Calculated properties

Formula; Symmetry; Theory; Remark; Bulk over shear modulus; Longitudinal sound speed [km/s]; Transverse sound speed [km/s]; Mean sound speed [km/s]; Debye temperature [K]; Minimum lattice thermal conductivity [W/(m K)]
BaSr2SnS4; Imma, No. 74; r²SCAN+rVV10; -; 1.79; 4.75; 2.69; 2.99; 293; 0.61
HfMnFe4; F-43m, No. 216; r²SCAN; metallic, and in good metals electrons carry most of the heat; 1.73; 5.04; 2.88; 3.20; 401; 1.1
SrMg16Al12; I-43m; r²SCAN; metallic, and in good metals electrons carry most of the heat; 2.00; 6.25; 3.42; 3.82; 417; 0.98
Hf6Si2P; P-62m, No. 189; r²SCAN; metallic, and in good metals electrons carry most of the heat; 1.63; 4.87; 2.83; 3.14; 354; 0.84
Mg2Au8Al; Immm, No. 71; r²SCAN; metallic, and in good metals electrons carry most of the heat; 4.39; 3.30; 1.38; 1.56; 179; 0.50
Ag4SbSe4; C2/m, No. 12; r²SCAN+rVV10; metallic, and in good metals electrons carry most of the heat; 1.56; 2.39; 1.40; 1.56; 165; 0.37
LaMnCoP2; I-4m2, No. 119; r²SCAN; metallic, and in good metals electrons carry most of the heat; 1.76; 5.05; 2.87; 3.19; 370; 0.91
Cs3BP2; C2/c, No. 15; r²SCAN+rVV10; -; 2.34; 2.76; 1.44; 1.61; 145; 0.29